Computed values

| crystal | symmetry | system | functional | result |
|---|---|---|---|---|
| Mg2Ti3WN6 | R3m | spin-orbit: if heavy | the Boltzmann equation for a metal (on r2SCAN's electron-phonon coupling, with PBEsol's spin-orbit correction) | intrinsic (phonon-limited) resistivity ρ at room temperature 107.58 μΩ·cm; electrical resistivity due to phonon scattering at room temperature in the direction of highest conductivity (r²SCAN plus any spin-orbit coupling correction) 73.81 μΩ·cm; ρ$_{max}$/ρ$_{min}$ over directions (r2SCAN, SOC-corrected where applicable) 17.16; conduction-electron mean free path at room temperature calculated with r2SCAN plus any correction for spin-orbit interaction 2.8 nm; Drude relaxation time at room temperature (r2SCAN, with any spin-orbit correction) 5.8 fs; 300 K resistivity of 8-nm-wide square nanowires from r2SCAN, corrected for spin-orbit interaction where applicable 85.3 μΩ·cm |
| FeCoPd$_2$ | P4/mmm | - | phonons alone in PBEsol, with the spins held in order, at 300 K | intrinsic (phonon-limited) resistivity ρ at room temperature 2.65 μΩ·cm; phonon-limited electron mean free path at room temperature 63.2 nm |
| Pd$_4$CdSi$_3$ | Pmn2$_1$ | spin-orbit: if heavy | phonons alone in r2SCAN, at 300 K | intrinsic (phonon-limited) resistivity ρ at room temperature 37.13 μΩ·cm; electron mean free path λ (300 K) 5.9 nm |